According to r2SCAN+rVV10, Pr5Bi3 (P63/mcm) (remark: 4f levels left out) has a computed band gap of 0.00 eV.
At the r2SCAN+rVV10 level, AuTa$_{2}$F$_{12}$ (P$\bar{1}$) shows a sizes of spin moments (with spin-orbit coupling, Au) of 0.59 μB and a net spin moment (with spin-orbit coupling) of 0.96 μB per formula unit.
At the PET-OMat-S (machine-learned potential) level, LuIrAl (P-62m) shows an elastic constant C44 of 52.97 GPa, a Poisson's ratio (Hill average) of 0.366, a longitudinal speed of sound in a polycrystal of 3.842 km/s, a transverse speed of sound in a polycrystal of 1.766 km/s and an elastic Debye temperature of 224.2 K.
According to r2SCAN+rVV10, Hg$_{11}$O$_{4}$I$_{2}$BrCl (P1) has a density of 9.37 g/cm³, an energy above competing phases of -9 meV/atom and a cohesive energy of 1.70 eV/atom.